Calculated properties

With PBEsol+D3, we obtain for MgZn3S2Se2 [#156] a volume of the conventional unit cell of 169.1 Å³ and a number of formula units Z of 1. With MACE-MPA-0 (machine-learned potential), we obtain for WPb2 [#180] a cell volume (9 atoms) of 199.7 Å³. With DFT (r2SCAN), we obtain for MgRhIn2 [#63] a cell volume of 320.5 Å³ and a number of formula units Z of 4. With DFT (r2SCAN), we obtain for Ti2VO6 [Pnnm] a cell volume (Z = 2) of 194.0 Å³. Calculations on Hg2SSe [#122] with DFT (r2SCAN) (remark: doubtful: two programs disagree under PBEsol) yield a unit cell volume of 443.8 Å³ and a number of formula units Z of 4. With r2SCAN+rVV10, we obtain for ScCr2As2 [Pnma] a volume of the unit cell (Z = 4) of 350.8 Å³. Calculations on TiW2Re4 [#107] with DFT (PBEsol) yield a cell volume V of 210.0 Å³ and a number of formula units Z of 2. With DFT (PBEsol), we obtain for Na2O (sodium monoxide) [#194] a conventional cell volume (6 atoms) of 133.4 Å³ and a volume per atom of 22.23 Å³.